N3Sc2Y [P2_1/m] by GGA-PBEsol → cell volume V (Z = 2) 146.8 Å³
FeTa2Ga2 [P4/mbm] by r²SCAN → conventional cell volume (10 atoms) 154.6 Å³, volume per atom 15.46 Å³
delafossite PdCoO2 [R-3m] by GGA-PBE → conventional cell volume (hexagonal axes) 127.7 Å³, number of formula units Z 3
AsNbSbTa [Pc] by HISS → volume of the conventional unit cell 151.1 Å³, number of formula units Z 2
AuSnTi [F-43m] by GGA-PBE → unit-cell volume 260.3 Å³, number of formula units Z 4
Lu2MoFe3 [R-3m] by r²SCAN → unit cell volume (hexagonal axes, Z = 3) 297.0 Å³
CrNb5Sn5 [Immm] by GGA-PBE → volume of the conventional unit cell (Z = 4) 894.1 Å³, volume per atom 20.32 Å³
AuGaZr [P-6m2] by r²SCAN → cell volume (6 atoms) 111.1 Å³, volume per atom 18.51 Å³
BiCu4In2Sn [Pmm2] by GGA-PBEsol → cell volume V (8 atoms) 149.9 Å³
Mg5O6Zn [P4/mmm] by GGA-PBEsol → unit cell volume 112.9 Å³, number of atoms in the cell 12
Al4As4GaP [Imm2] by LDA → volume of the unit cell 435.9 Å³, number of formula units Z 2
CoRu7 [Fm-3m] by HSE03 → unit cell volume (32 atoms) 413.9 Å³
Ag2O4Sr [I4_1/a] by r²SCAN → unit cell volume 385.0 Å³, number of atoms in the cell 28
TiSnSeTe3 [P3m1] by rVV10 → cell volume V (6 atoms) 173.9 Å³
L12 Ir3Zr by r²SCAN → unit-cell volume (Z = 1) 61.88 Å³
InNbF6 [R-3] by r2SCAN+rVV10 → volume of the conventional unit cell (hexagonal axes) 420.2 Å³, number of atoms in the cell 24, volume per atom 17.51 Å³
Ag2KPS4 [I-42m] by r2SCAN+D3 → volume of the unit cell 352.3 Å³, number of formula units Z 2, volume per atom 22.02 Å³
Al2B5N6P [R3m] by r2SCAN+SOC → volume of the conventional unit cell (hexagonal axes) 336.3 Å³, number of atoms in the cell 42
S3SeTe3Zn7 [R3m] by r²SCAN → volume of the unit cell (hexagonal axes) 997.8 Å³, number of atoms in the cell 42, volume per atom 23.76 Å³
Ga3Pd2Y [P6/mmm] by LDA → cell volume (6 atoms) 98.76 Å³
Ru [Fm-3m] by GGA-PBEsol → unit cell volume 53.51 Å³, number of atoms in the cell 4
V4FeZnB4 [P4/m] by r²SCAN → conventional cell volume (10 atoms) 95.90 Å³
InO4ScZn [R3m] by GGA-PBEsol → conventional cell volume (hexagonal axes, Z = 3) 262.7 Å³
TaCo3CuAs4 [P21/m] by r2SCAN+rVV10 → unit-cell volume (Z = 8) 1002 Å³
InS6Sc3 [R3] by r²SCAN → cell volume (hexagonal axes) 644.1 Å³, number of formula units Z 3
Au4Pd3ScTi [Cm] by r²SCAN → volume of the conventional unit cell 295.2 Å³, number of atoms in the cell 18, volume per atom 16.40 Å³
Nb2O8SiSr [C2/m] by HSE12s → conventional cell volume 345.0 Å³, number of formula units Z 2
GaPtSrZn2 [Imm2] by r²SCAN → cell volume (10 atoms) 199.2 Å³
GaIn3N4 [Cm] by r2SCAN+rVV10 → unit cell volume 229.8 Å³, number of formula units Z 2, volume per atom 14.36 Å³
Co4NiPd3 [C222] by r2SCAN+rVV10 → cell volume (Z = 2) 198.5 Å³
AsSe [P2_1/c] by r2SCAN+D3(BJ) → cell volume 857.6 Å³, number of atoms in the cell 32
MnS [R-3m] by SevenNet-l3i5 (machine-learned potential) → unit-cell volume (hexagonal axes, Z = 3) 100.7 Å³